- Y(SeO4)F (No. 12): DFT-r2SCAN gap slope with pressure 69.2 meV/GPa, calculated gap slope with log volume -5.12 eV, calculated least direct gap slope with log volume -5.82 eV, hydrostatic bulk modulus 74.0 GPa
- Cd3Tl2Sb3 (C2/m): r²SCAN+rVV10 gap slope with pressure 24.2 meV/GPa, calculated gap slope with log volume -1.04 eV, calculated least direct gap slope with log volume -1.80 eV, hydrostatic bulk modulus 43.0 GPa